DFT results

[TM] Hf3Pb (P63/mmc): conventional cell volume = 172.9 Å³, number of atoms in the cell = 8
[r2SCAN meta-GGA] Pb7C2 (P21/m): cell volume V = 1997 Å³, number of formula units Z = 8, volume per atom = 27.74 Å³
[PET-OMat-S+D3(BJ) (machine-learned potential)] SbBiSeTe2 (R3m): cell volume V (hexagonal axes) = 459.1 Å³, number of atoms in the cell = 15
[r2SCAN meta-GGA] Sc2MnRu2Sn (C2/m): unit cell volume = 200.7 Å³, number of formula units Z = 2
[optB86b-vdW+U] Zn2CdTe3 (Cmc21): cell volume (24 atoms) = 727.1 Å³
[r2SCAN+U] KMoF6 (P42/mcm): unit cell volume (16 atoms) = 263.5 Å³, volume per atom = 16.47 Å³
[r2SCAN+rVV10] Na3VOS3 (Cmc21): unit cell volume = 659.2 Å³, number of formula units Z = 4
[r2SCAN meta-GGA] LaPdAuSn2 (P4/nmm): volume of the unit cell = 237.1 Å³, number of formula units Z = 2
[r2SCAN meta-GGA] Ti2MoRh (P4/mmm): volume of the conventional unit cell (Z = 1) = 60.64 Å³
[DFT (PBEsol)] Fr2LiScBr2Cl4 (I4/mmm): unit-cell volume = 568.7 Å³, number of atoms in the cell = 20
[PET-OMAD-S (machine-learned potential)] Sn8STe7 (Pmmm): unit cell volume (16 atoms) = 480.9 Å³, volume per atom = 30.05 Å³
[DFT (PBEsol)] CaCdFe2Ge4O12 (C2): cell volume (40 atoms) = 474.3 Å³
[r2SCAN meta-GGA] Ba2Y2AsP (Imma): cell volume (24 atoms) = 882.9 Å³
[PET-OMat-S (machine-learned potential)] HgMg3S2Te2 (R3m): volume of the unit cell (hexagonal axes) = 696.1 Å³, number of atoms in the cell = 24
[r2SCANh] Na4SiSe4 (Pnma): cell volume V = 936.0 Å³, number of atoms in the cell = 36, volume per atom = 26.00 Å³
[r2SCAN meta-GGA] Y3Au2 (R-3): volume of the unit cell (hexagonal axes) = 1165 Å³, number of atoms in the cell = 45, volume per atom = 25.88 Å³
[r2SCAN meta-GGA] KNaBeF4 (P21/m): conventional cell volume = 178.6 Å³, number of atoms in the cell = 14
[PBEsol+D3(BJ)] AgCN (R3m) (remark: doubtful: it relaxed to a cell whose proportions differ from the given one's by over 8%): volume of the conventional unit cell (hexagonal axes) = 144.3 Å³, number of formula units Z = 3
[r2SCAN meta-GGA] SrNiAl4 (Cmcm): unit cell volume = 445.4 Å³, number of atoms in the cell = 24, volume per atom = 18.56 Å³
[DFT (PBEsol)] Al2AsBi (P3m1): unit cell volume = 108.6 Å³, number of formula units Z = 1
[r2SCAN meta-GGA] Sc5Co2Pd (I4/mcm): cell volume = 600.6 Å³, number of atoms in the cell = 32
[PBE+rVV10L] TiSnS4 (Imma): cell volume V (Z = 4) = 522.7 Å³, volume per atom = 21.78 Å³
[DFT-LDA] WSe3 (P4/nmm) (remark: doubtful: it relaxed to a cell whose proportions differ from the given one's by over 8%): cell volume (8 atoms) = 250.2 Å³
[r2SCAN+rVV10] NaSrPo3 (Cmcm): volume of the conventional unit cell = 697.8 Å³, number of atoms in the cell = 20, volume per atom = 34.89 Å³